First-principles data

According to PET-MAD-S 1.6 (machine-learned potential), HgTl2Cl2 (I4/mmm) has a unit cell volume (Z = 2) of 367.1 Å³.

At the PET-MAD-S 1.6 (machine-learned potential) level, VMo2Si3C6 (P3m1) shows a unit cell volume (12 atoms) of 135.9 Å³.

At the DFT-LDA level, intermetallic Mo4Al3 (P6/mmm) shows a unit cell volume of 100.5 Å³ and a number of atoms in the cell of 7.

According to DFT-LDA, B3As2Sb (I-4m2) has a unit cell volume (12 atoms) of 175.1 Å³.

According to r2SCAN meta-GGA, intermetallic EuRhIn2 (Cmcm) has a unit cell volume (16 atoms) of 365.9 Å³.

According to B3LYP, In3Al2P2Sb3 (R3m) has a unit cell volume (hexagonal axes) of 901.2 Å³ and a number of formula units Z of 3.

At the rVV10 level, C4H6S2 (Fdd2) shows a unit cell volume (Z = 8) of 1159 Å³ and a volume per atom of 12.08 Å³.

At the r2SCAN+rVV10 level, CsNb6Sb6 (cesium niobium antimonide) (R-3m) shows a unit cell volume (hexagonal axes, Z = 3) of 1029 Å³.

According to DFT (PBE), Ca2AuZnGe2 (calcium gold zinc germanide) (Pmc21) has a unit cell volume of 270.2 Å³ and a number of formula units Z of 2.

According to DFT (PBE), In2PAs (P-4m2) has a unit cell volume of 111.3 Å³, a number of formula units Z of 1 and a volume per atom of 27.82 Å³.

According to BEEF-vdW, La2AgCu (Fm-3m) has a unit cell volume of 432.7 Å³, a number of atoms in the cell of 16 and a volume per atom of 27.04 Å³.

At the r2SCAN+rVV10 level, Li3Pd2Br7 (lithium palladium bromide) (P-1) shows a unit cell volume of 275.3 Å³ and a number of atoms in the cell of 12.

According to r2SCAN meta-GGA, intermetallic Ba2AuZn (Amm2) has a unit cell volume (8 atoms) of 276.6 Å³.

According to PET-OMat-S (machine-learned potential), intermetallic ScNi (Pm-3m) has a unit cell volume of 31.69 Å³ and a number of formula units Z of 1.

According to AM05, intermetallic SrLa2 (I4/mmm) has a unit cell volume (Z = 2) of 241.0 Å³ and a volume per atom of 40.16 Å³.

At the r2SCAN meta-GGA level, Mg2HfCrC2N2 (P63/mmc) shows a unit cell volume of 171.8 Å³ and a number of atoms in the cell of 16.

At the DFT (PBEsol) level, intermetallic TaRuIrCu (Pmmm) shows a unit cell volume of 55.99 Å³ and a number of atoms in the cell of 4.

At the r2SCAN meta-GGA level, Li2Ca5B2N6 (P2/m) shows a unit cell volume (15 atoms) of 202.9 Å³.

According to r2SCAN+rVV10, BaCN2 (R-3m) has a unit cell volume (hexagonal axes, 12 atoms) of 242.0 Å³ and a volume per atom of 20.17 Å³.

At the DFT-LDA level, ZrNbSe4 (zirconium niobium selenide) (I-4m2) shows a unit cell volume of 266.2 Å³ and a number of formula units Z of 2.

According to HSE06+D3, HgGa2SnAs4 (mercury gallium tin arsenide) (I-42m) has a unit cell volume of 391.7 Å³, a number of formula units Z of 2 and a volume per atom of 24.48 Å³.

At the rev-vdW-DF2 level, Hf2OsPtSb2 (hafnium osmium platinum antimonide) (I-42d) shows a unit cell volume of 507.8 Å³, a number of formula units Z of 4 and a volume per atom of 21.16 Å³.

At the r2SCAN meta-GGA level, Ir2As (iridium arsenide) (Fm-3m) shows a unit cell volume (12 atoms) of 187.9 Å³.

According to r2SCAN+rVV10, GeO2 (P41212) has a unit cell volume of 167.9 Å³ and a number of formula units Z of 4.

At the DFT-LDA level, Cu3AsSe4 (P-43m) shows a unit cell volume (Z = 1) of 165.9 Å³.

According to DFT (PBEsol), Ag2GeO3 (Cc) has a unit cell volume (24 atoms) of 353.4 Å³.

According to DFT-LDA, zinc-blende InSb (F-43m) has a unit cell volume of 271.9 Å³ and a number of atoms in the cell of 8.

According to r2SCANh, K2ZnAlAs2Cl (I-4m2) has a unit cell volume (14 atoms) of 352.4 Å³ and a volume per atom of 25.17 Å³.

At the HSE06 hybrid DFT level, Al5Sb3Se3 (Pmm2) shows a unit cell volume of 312.7 Å³, a number of atoms in the cell of 11 and a volume per atom of 28.43 Å³.

At the DFT (PBEsol) level, Hf2Nb3Te4 (hafnium niobium telluride) (Cm) shows a unit cell volume of 398.0 Å³ and a number of formula units Z of 2.

According to r2SCAN meta-GGA, RhPt5Ge2 (rhodium platinum germanide) (P-1) has a unit cell volume of 241.3 Å³ and a number of atoms in the cell of 16.

According to DFT (PBEsol), Ba2P (barium phosphide) (Fm-3m) has a unit cell volume (12 atoms) of 429.8 Å³.